Computed values

With r²SCAN+U, we obtain for orthorhombic Rb3Mn2Cl8 [Amm2] a unit cell volume of 804.2 Å³, a number of formula units Z of 2 and a volume per atom of 30.93 Å³.

Calculations on rhombohedral EuCN2 [R-3m] with r²SCAN+rVV10 yield a volume of the unit cell (hexagonal axes, 12 atoms) of 195.1 Å³.

Calculations on K2NiF4-type Ba2ZrS4 with r²SCAN+rVV10 yield a unit cell volume (14 atoms) of 387.7 Å³ and a volume per atom of 27.69 Å³.

Calculations on CuZnGaO3 [P3m1] with rev-vdW-DF2 yield a cell volume V of 62.08 Å³, a number of formula units Z of 1 and a volume per atom of 10.35 Å³.

With DFT (r2SCAN), we obtain for B20 PtGa a unit cell volume of 119.0 Å³ and a number of atoms in the cell of 8.

With PET-OMat-S (machine-learned potential), we obtain for orthorhombic CoB [Cmcm] a cell volume of 62.52 Å³, a number of atoms in the cell of 8 and a volume per atom of 7.815 Å³.

Calculations on hexagonal HfNb2 [P-62m] with DFT-PBEsol yield a cell volume of 114.2 Å³ and a number of formula units Z of 2.

With hybrid DFT (HSE06), we obtain for monoclinic Sr2IrGa2 [C2/m] a cell volume V of 519.4 Å³ and a number of formula units Z of 4.

Calculations on rhombohedral CoRhF6 [R-3] with DFT-PBEsol yield a volume of the conventional unit cell (hexagonal axes) of 286.5 Å³ and a number of atoms in the cell of 24.

With DFT-PBEsol, we obtain for rhombohedral ScRuAl2O6 [R3] a unit-cell volume (hexagonal axes, 30 atoms) of 293.6 Å³ and a volume per atom of 9.787 Å³.

Calculations on hexagonal Re4CN [P-6m2] with DFT (r2SCAN) yield a unit cell volume of 68.82 Å³, a number of atoms in the cell of 6 and a volume per atom of 11.47 Å³.

With DFT (r2SCAN), we obtain for cubic Ba2YPaO6 [Fm-3m] a volume of the unit cell (40 atoms) of 681.2 Å³ and a volume per atom of 17.03 Å³.

Calculations on cubic Ti2FeNi [Fm-3m] with DFT (r2SCAN) yield a volume of the unit cell (16 atoms) of 213.6 Å³.

With DFT (r2SCAN), we obtain for orthorhombic Li3Ba3CaLuHfO9 [C222_1] a cell volume V of 1009 Å³, a number of atoms in the cell of 72 and a volume per atom of 14.01 Å³.

With r²SCAN+U, we obtain for monoclinic TiNbO4 [P2_1/c] a conventional cell volume (12 atoms) of 137.0 Å³.

With DFT (r2SCAN), we obtain for 2H beta-CuSCN a cell volume (Z = 2) of 135.7 Å³ and a volume per atom of 16.96 Å³.

With SevenNet-l3i5 (machine-learned potential), we obtain for tetragonal TmNi2B2C [I4/mmm] a unit cell volume (Z = 2) of 128.0 Å³.

With DFT-PBE, we obtain for triclinic SrCaMg2O8 [P-1] a unit cell volume of 144.8 Å³ and a number of formula units Z of 1.

Calculations on cubic Ni2AgSb [Fm-3m] with MACE-MPA-0 (machine-learned potential) yield a unit-cell volume of 241.2 Å³, a number of formula units Z of 4 and a volume per atom of 15.07 Å³.

Calculations on monoclinic ordered In0.5Ga0.5S [Cm] with r²SCAN+D3(BJ) (remark: doubtful: it relaxed to a cell whose proportions differ from the given one's by over 8%) yield a cell volume V (8 atoms) of 178.1 Å³ and a volume per atom of 22.26 Å³.

Calculations on triclinic Li3Co2O5 [P-1] with r²SCAN+U yield a volume of the unit cell of 158.8 Å³ and a number of atoms in the cell of 20.

With PET-MAD-S 1.6+D3(BJ) (machine-learned potential), we obtain for rhombohedral In3Al5Sb7As [R3m] a unit cell volume (hexagonal axes) of 1444 Å³ and a number of atoms in the cell of 48.

With PET-OMAD-S (machine-learned potential), we obtain for InGeP [R3m] a cell volume (hexagonal axes) of 199.4 Å³ and a number of atoms in the cell of 9.

Calculations on Sr2ZnAl [R3m] with DFT (r2SCAN) yield a unit cell volume (hexagonal axes, Z = 3) of 432.2 Å³.